According to r²SCAN, monoclinic ordered CaAuIn1.5Ga0.5 (space group Cm) has a distance to the convex hull of 9 meV atom⁻¹, a cohesive energy (E_coh) of 3.26 eV per atom, a D(EF) of 0.27 per eV per atom, an unrenormalised electronic heat capacity coefficient of 2.56 mJ/(mol K²), a crystallographic density Dx of 8.15 g cm⁻³ and a formation energy per atom including spin-orbit coupling of -0.644 eV per atom.

According to r²SCAN, hexagonal Zr2Fe3Al (space group P6_3/mmc) has a distance to the convex hull of 0.0 meV atom⁻¹, a cohesive energy (E_coh) of 5.14 eV per atom, a D(EF) of 0.57 per eV per atom, an unrenormalised electronic heat capacity coefficient of 8.10 mJ/(mol K²) and a crystallographic density Dx of 6.83 g cm⁻³.

According to r²SCAN, La2YCu2 (space group P4/mbm) has a distance to the convex hull of 78 meV atom⁻¹, a cohesive energy (E_coh) of 4.04 eV per atom, a D(EF) of 0.98 per eV per atom, an unrenormalised electronic heat capacity coefficient of 11.60 mJ/(mol K²) and a crystallographic density Dx of 6.29 g cm⁻³.

At the r²SCAN level, tetragonal YRu2Al2B (space group P4/mmm) shows a distance to the convex hull of 3 meV atom⁻¹, a cohesive energy (E_coh) of 5.71 eV per atom, a D(EF) of 0.39 per eV per atom, an unrenormalised electronic heat capacity coefficient of 5.58 mJ/(mol K²) and a crystallographic density Dx of 6.23 g cm⁻³.

At the r2SCAN+rVV10 level, triclinic AgOsOCl4 (space group P-1) shows a distance to the convex hull of 0.0 meV atom⁻¹, a cohesive energy (E_coh) of 3.64 eV per atom, a D(EF) of 0.50 per eV per atom, an unrenormalised electronic heat capacity coefficient of 8.19 mJ/(mol K²), a crystallographic density Dx of 4.95 g cm⁻³ and a formation energy per atom including spin-orbit coupling of -0.805 eV per atom.

At the r²SCAN level, orthorhombic MnGeO (space group Imm2) shows a distance to the convex hull of 281 meV atom⁻¹, a cohesive energy (E_coh) of 4.31 eV per atom, a D(EF) of 0.23 per eV per atom, an unrenormalised electronic heat capacity coefficient of 1.59 mJ/(mol K²) and a crystallographic density Dx of 5.58 g cm⁻³.

According to r²SCAN, rhombohedral NiTi4S8 (space group R-3m) has a distance to the convex hull of 67 meV atom⁻¹, a cohesive energy (E_coh) of 4.97 eV per atom, a D(EF) of 0.47 per eV per atom, an unrenormalised electronic heat capacity coefficient of 14.3 mJ/(mol K²) and a crystallographic density Dx of 3.51 g cm⁻³.

At the r²SCAN level, orthorhombic Mg2Ir3Si (space group Cmmm) shows a distance to the convex hull of 0.0 meV atom⁻¹, a cohesive energy (E_coh) of 5.52 eV per atom, a D(EF) of 0.18 per eV per atom, an unrenormalised electronic heat capacity coefficient of 2.52 mJ/(mol K²), a crystallographic density Dx of 13.02 g cm⁻³ and a formation energy per atom including spin-orbit coupling of -0.583 eV per atom.

At the r²SCAN level, tetragonal TiPt7 (space group I4/mmm) shows a distance to the convex hull of 26 meV atom⁻¹, a cohesive energy (E_coh) of 6.06 eV per atom, a D(EF) of 0.86 per eV per atom, an unrenormalised electronic heat capacity coefficient of 16.32 mJ/(mol K²), a crystallographic density Dx of 19.32 g cm⁻³ and a formation energy per atom including spin-orbit coupling of -0.489 eV per atom.

At the r²SCAN level, orthorhombic Mn4CoRu (space group Cmmm) shows a distance to the convex hull of 80 meV atom⁻¹, a cohesive energy (E_coh) of 4.09 eV per atom, a D(EF) of 0.52 per eV per atom, an unrenormalised electronic heat capacity coefficient of 7.32 mJ/(mol K²) and a crystallographic density Dx of 7.96 g cm⁻³.

According to r²SCAN, tetragonal ZrPd2 (space group I4/mmm) has a distance to the convex hull of 12 meV atom⁻¹, a cohesive energy (E_coh) of 5.42 eV per atom, a D(EF) of 0.58 per eV per atom, an unrenormalised electronic heat capacity coefficient of 4.08 mJ/(mol K²) and a crystallographic density Dx of 9.80 g cm⁻³.

At the r²SCAN level, orthorhombic Y6IrS4 (space group Cmcm) shows a distance to the convex hull of 0.0 meV atom⁻¹, a cohesive energy (E_coh) of 5.83 eV per atom, a D(EF) of 0.41 per eV per atom, an unrenormalised electronic heat capacity coefficient of 10.6 mJ/(mol K²), a crystallographic density Dx of 5.68 g cm⁻³ and a formation energy per atom including spin-orbit coupling of -1.859 eV per atom.

At the r²SCAN level, tetragonal CeCoSb2 (space group P4/nmm) shows a distance to the convex hull of 65 meV atom⁻¹, a cohesive energy (E_coh) of 4.14 eV per atom, a D(EF) of 1.11 per eV per atom, an unrenormalised electronic heat capacity coefficient of 10.44 mJ/(mol K²), a crystallographic density Dx of 7.85 g cm⁻³ and a formation energy per atom including spin-orbit coupling of -0.690 eV per atom.

At the r²SCAN level, trigonal ZrTiSnC (space group P-3m1) shows a distance to the convex hull of 30 meV atom⁻¹, a cohesive energy (E_coh) of 6.12 eV per atom, a D(EF) of 0.41 per eV per atom, an unrenormalised electronic heat capacity coefficient of 3.84 mJ/(mol K²), a crystallographic density Dx of 6.80 g cm⁻³ and a formation energy per atom including spin-orbit coupling of -0.810 eV per atom.

At the r²SCAN level, hexagonal Hf6CuGa2 (space group P-62m) shows a distance to the convex hull of 34 meV atom⁻¹, a cohesive energy (E_coh) of 5.63 eV per atom, a D(EF) of 0.71 per eV per atom, an unrenormalised electronic heat capacity coefficient of 15.12 mJ/(mol K²), a crystallographic density Dx of 12.13 g cm⁻³ and a formation energy per atom including spin-orbit coupling of -0.330 eV per atom.

According to r²SCAN, ZrCoSn (space group P-62m) has a distance to the convex hull of 20 meV atom⁻¹, a cohesive energy (E_coh) of 5.00 eV per atom, a D(EF) of 0.22 per eV per atom, an unrenormalised electronic heat capacity coefficient of 1.53 mJ/(mol K²), a crystallographic density Dx of 8.44 g cm⁻³ and a formation energy per atom including spin-orbit coupling of -0.443 eV per atom.

At the r²SCAN level, Ti6AlSb (space group Amm2) shows a distance to the convex hull of 15 meV atom⁻¹, a cohesive energy (E_coh) of 4.63 eV per atom, a D(EF) of 0.49 per eV per atom, an unrenormalised electronic heat capacity coefficient of 9.36 mJ/(mol K²), a crystallographic density Dx of 5.24 g cm⁻³ and a formation energy per atom including spin-orbit coupling of -0.354 eV per atom.

According to r²SCAN, tetragonal La2Pt4AuSi3 (space group P-4m2) has a distance to the convex hull of 87 meV atom⁻¹, a cohesive energy (E_coh) of 5.84 eV per atom, a D(EF) of 0.42 per eV per atom, an unrenormalised electronic heat capacity coefficient of 9.9 mJ/(mol K²), a crystallographic density Dx of 11.66 g cm⁻³ and a formation energy per atom including spin-orbit coupling of -1.020 eV per atom.

At the r2SCAN+rVV10 level, trigonal ordered Ba0.25Sr0.75Cu (space group P3m1) shows a distance to the convex hull of 4 meV atom⁻¹, a cohesive energy (E_coh) of 3.11 eV per atom, a D(EF) of 0.55 per eV per atom, an unrenormalised electronic heat capacity coefficient of 2.60 mJ/(mol K²) and a crystallographic density Dx of 4.30 g cm⁻³.

At the r²SCAN level, hexagonal TiTaGe (space group P-62m) shows a distance to the convex hull of 42 meV atom⁻¹, a cohesive energy (E_coh) of 6.03 eV per atom, a D(EF) of 0.56 per eV per atom, an unrenormalised electronic heat capacity coefficient of 3.96 mJ/(mol K²), a crystallographic density Dx of 10.26 g cm⁻³ and a formation energy per atom including spin-orbit coupling of -0.522 eV per atom.

At the r²SCAN level, rhombohedral Fe6CoPt12 (space group R-3) shows a distance to the convex hull of 51 meV atom⁻¹, a cohesive energy (E_coh) of 5.57 eV per atom, a D(EF) of 0.69 per eV per atom, an unrenormalised electronic heat capacity coefficient of 31.0 mJ/(mol K²), a crystallographic density Dx of 16.64 g cm⁻³ and a formation energy per atom including spin-orbit coupling of -0.240 eV per atom.

At the r2SCAN+rVV10 level, monoclinic Ba6AsS2Cl3 (space group C2/m) shows a distance to the convex hull of 2 meV atom⁻¹, a cohesive energy (E_coh) of 4.47 eV per atom, a D(EF) of 0.34 per eV per atom, an unrenormalised electronic heat capacity coefficient of 9.6 mJ/(mol K²) and a crystallographic density Dx of 4.50 g cm⁻³.

According to r2SCAN+rVV10, orthorhombic Ba2AuS (space group Pmmn) has a distance to the convex hull of 101 meV atom⁻¹, a cohesive energy (E_coh) of 4.34 eV per atom, a D(EF) of 0.51 per eV per atom, an unrenormalised electronic heat capacity coefficient of 4.84 mJ/(mol K²), a crystallographic density Dx of 6.10 g cm⁻³ and a formation energy per atom including spin-orbit coupling of -1.492 eV per atom.

According to r²SCAN, tetragonal CaNiIn5 (space group P4/mmm) has a distance to the convex hull of 18 meV atom⁻¹, a cohesive energy (E_coh) of 3.00 eV per atom, a D(EF) of 0.36 per eV per atom, an unrenormalised electronic heat capacity coefficient of 5.95 mJ/(mol K²) and a crystallographic density Dx of 7.04 g cm⁻³.

At the r²SCAN level, orthorhombic CaCuRhO4 (space group Imma) shows a distance to the convex hull of 106 meV atom⁻¹, a cohesive energy (E_coh) of 4.74 eV per atom, a D(EF) of 0.34 per eV per atom, an unrenormalised electronic heat capacity coefficient of 5.67 mJ/(mol K²) and a crystallographic density Dx of 5.26 g cm⁻³.

At the r²SCAN level, orthorhombic Ca2Pt3Al5 (space group Cmc2_1) shows a distance to the convex hull of 66 meV atom⁻¹, a cohesive energy (E_coh) of 4.84 eV per atom, a D(EF) of 0.43 per eV per atom, an unrenormalised electronic heat capacity coefficient of 10.2 mJ/(mol K²), a crystallographic density Dx of 7.29 g cm⁻³ and a formation energy per atom including spin-orbit coupling of -0.918 eV per atom.

At the r²SCAN level, FeTi5N6 (space group C2/m) shows a distance to the convex hull of 34 meV atom⁻¹, a cohesive energy (E_coh) of 6.37 eV per atom, a D(EF) of 0.39 per eV per atom, an unrenormalised electronic heat capacity coefficient of 10.9 mJ/(mol K²) and a crystallographic density Dx of 5.54 g cm⁻³.

At the r²SCAN level, orthorhombic ordered Hf0.3Zr0.7 (space group Immm) shows a distance to the convex hull of 90 meV atom⁻¹, a cohesive energy (E_coh) of 5.83 eV per atom, a D(EF) of 1.07 per eV per atom, an unrenormalised electronic heat capacity coefficient of 2.51 mJ/(mol K²), a crystallographic density Dx of 8.48 g cm⁻³ and a formation energy per atom including spin-orbit coupling of 0.062 eV per atom.

At the r²SCAN level, La2Al7 (space group P-3m1) shows a distance to the convex hull of 33 meV atom⁻¹, a cohesive energy (E_coh) of 4.06 eV per atom, a D(EF) of 0.34 per eV per atom, an unrenormalised electronic heat capacity coefficient of 7.29 mJ/(mol K²) and a crystallographic density Dx of 4.06 g cm⁻³.

According to r²SCAN, Ag2MnAsS4 (space group I-4) has a distance to the convex hull of 89 meV atom⁻¹, a cohesive energy (E_coh) of 3.27 eV per atom, a D(EF) of 0.019 per eV per atom, an unrenormalised electronic heat capacity coefficient of 0.40 mJ/(mol K²) and a crystallographic density Dx of 4.35 g cm⁻³.

According to r²SCAN, monoclinic Sc6As3Se2S (space group C2/m) has a distance to the convex hull of 13 meV atom⁻¹, a cohesive energy (E_coh) of 5.19 eV per atom, a D(EF) of 0.40 per eV per atom, an unrenormalised electronic heat capacity coefficient of 11.3 mJ/(mol K²) and a crystallographic density Dx of 4.72 g cm⁻³.

According to r²SCAN, orthorhombic YPdAl (space group Pbcm) has a distance to the convex hull of 34 meV atom⁻¹, a cohesive energy (E_coh) of 4.82 eV per atom, a D(EF) of 0.66 per eV per atom, an unrenormalised electronic heat capacity coefficient of 4.65 mJ/(mol K²) and a crystallographic density Dx of 6.18 g cm⁻³.